Computed values

Compound & Space group & Theory & Result \\
\hline
Tl$_2$Nb$_6$VCl$_{18}$ & R$\bar{3}$ & r2SCAN+U & √⟨u_c²⟩ of Tl at 298 K 0.171 Å; rms thermal displacement of Tl atoms normal to the c axis at 298 K 0.239 Å; √⟨u_c²⟩ of Nb at 298 K 0.083 Å; rms thermal displacement of Nb atoms normal to the c axis at 298 K 0.085 Å; √⟨u_c²⟩ of V at 298 K 0.094 Å; rms thermal displacement of V atoms normal to the c axis at 298 K 0.096 Å \\
AuSiAs & C2 & DFT (r2SCAN) & rms displacement of As along the a axis at 298 K 0.092 Å; RMS atomic displacement (As, b axis, 298 K) 0.073 Å; √⟨u_c²⟩ of As at 298 K 0.069 Å \\
Sr$_2$Mn$_3$Sb$_2$O$_2$ & I4/mmm & DFT (r2SCAN) & √⟨u_c²⟩ of Sr at 298 K 0.095 Å; rms thermal displacement of Sr atoms normal to the c axis at 298 K 0.096 Å; √⟨u_c²⟩ of Mn at 298 K 0.111 Å; rms thermal displacement of Mn atoms normal to the c axis at 298 K 0.090 Å; √⟨u_c²⟩ of Sb at 298 K 0.090 Å; rms thermal displacement of Sb atoms normal to the c axis at 298 K 0.091 Å \\
iron(II) titanate & P1 & r2SCAN+U & rms displacement of O along the a axis at 298 K 0.074 Å; RMS atomic displacement (O, b axis, 298 K) 0.073 Å; √⟨u_c²⟩ of O at 298 K 0.077 Å \\
Sm$_3$NiGaS$_7$ & P6$_3$ & DFT (r2SCAN) & √⟨u_c²⟩ of Sm at 298 K 0.092 Å; rms thermal displacement of Sm atoms normal to the c axis at 298 K 0.090 Å; √⟨u_c²⟩ of Ni at 298 K 0.096 Å; rms thermal displacement of Ni atoms normal to the c axis at 298 K 0.092 Å; √⟨u_c²⟩ of Ga at 298 K 0.078 Å; rms thermal displacement of Ga atoms normal to the c axis at 298 K 0.094 Å \\
Tb$_2$Ni$_2$Al & Immm & DFT (r2SCAN) & rms displacement of Al along the a axis at 298 K 0.081 Å; RMS atomic displacement (Al, b axis, 298 K) 0.082 Å; √⟨u_c²⟩ of Al at 298 K 0.095 Å \\
Li2VSiO5 & P4/nmm & r2SCAN+U & √⟨u_c²⟩ of Li at 298 K 0.145 Å; rms thermal displacement of Li atoms normal to the c axis at 298 K 0.153 Å; √⟨u_c²⟩ of V at 298 K 0.073 Å; rms thermal displacement of V atoms normal to the c axis at 298 K 0.063 Å; √⟨u_c²⟩ of Si at 298 K 0.073 Å; rms thermal displacement of Si atoms normal to the c axis at 298 K 0.057 Å \\
wolframite-type magnesium tungstate & - & DFT (r2SCAN) & rms displacement of Mg along the a axis at 298 K 0.075 Å; RMS atomic displacement (Mg, b axis, 298 K) 0.082 Å; √⟨u_c²⟩ of Mg at 298 K 0.077 Å; rms displacement of W along the a axis at 298 K 0.065 Å; RMS atomic displacement (W, b axis, 298 K) 0.058 Å \\
2H-silver indium oxide & - & DFT (r2SCAN) & √⟨u_c²⟩ of Ag at 298 K 0.074 Å; rms thermal displacement of Ag atoms normal to the c axis at 298 K 0.137 Å; √⟨u_c²⟩ of In at 298 K 0.087 Å; rms thermal displacement of In atoms normal to the c axis at 298 K 0.069 Å; √⟨u_c²⟩ of O at 298 K 0.079 Å; rms thermal displacement of O atoms normal to the c axis at 298 K 0.085 Å \\
Zr$_2$RuPdSb$_2$ & I$\bar{4}$2d & DFT (r2SCAN) & √⟨u_c²⟩ of Zr at 298 K 0.065 Å; rms thermal displacement of Zr atoms normal to the c axis at 298 K 0.065 Å; √⟨u_c²⟩ of Ru at 298 K 0.063 Å; rms thermal displacement of Ru atoms normal to the c axis at 298 K 0.064 Å; √⟨u_c²⟩ of Pd at 298 K 0.070 Å; rms thermal displacement of Pd atoms normal to the c axis at 298 K 0.069 Å \\
NaSn$_2$Cl$_5$ & Pnnm & r2SCAN+rVV10 & rms displacement of Cl along the a axis at 298 K 0.166 Å; RMS atomic displacement (Cl, b axis, 298 K) 0.164 Å; √⟨u_c²⟩ of Cl at 298 K 0.152 Å \\
NiZr$_2$S$_4$ & Cm & DFT (r2SCAN) & rms displacement of S along the a axis at 298 K 0.079 Å; RMS atomic displacement (S, b axis, 298 K) 0.078 Å; √⟨u_c²⟩ of S at 298 K 0.079 Å \\